Computed values

- monoclinic InIBr2 (#12): r²SCAN+rVV10 theoretical minimum direct band gap 2.55 eV, theoretical band gap in the presence of spin-orbit coupling 2.26 eV
- YCu3S3 (R-3): DFT (r2SCAN) theoretical minimum direct band gap 1.74 eV [experimental value: YCu3S3 (trigonal, P-3): band gap = 1.78 eV (conductivity)]